Calculated properties

Compound; Symmetry; Theory; Remark; Magnetic moment [μB/formula unit]
RhCu; Pm3̄m, No. 221; HSE12; another spin order may be lower; 1.27
Sr₂CoPd₃Ge₄; P4̄m2, No. 115; r²SCAN; another spin order may be lower; 1.47
Cs3RbMn2Cl8; P-3m1; r2SCAN+U+rVV10; -; 0.00
ScMn₂Ga₄; I4/mmm, No. 139; GGA-PBEsol; other calculations of this phase find no net moment; 3.49
La₅Ni₆Al₉; R3̄m, No. 166; GGA-PBE; -; 0.00
La₂NiVO₆; P4/mmm, No. 123; MS2; "doubtful; another spin order may be lower"; 3.0
KAlSbCl₇; R3, No. 146; GGA-PBE; -; 0.00
Ti₅V₃O₁₆; P1, No. 1; GGA-PBEsol; another spin order may be lower; 3.00
Mn₂InGe; I4mm, No. 107; WC; doubtful: the result may owe much to the strain of another method's geometry; 5.91
CuCoS₂; R3m, No. 160; r2SCAN+rVV10; -; 0.00
NdAuBi2; P4/nmm; r2SCAN+rVV10; 4f moments left out; 0.00
Ho₃AlC₃; Pnma, No. 62; r²SCAN; 4f moments left out; 0.00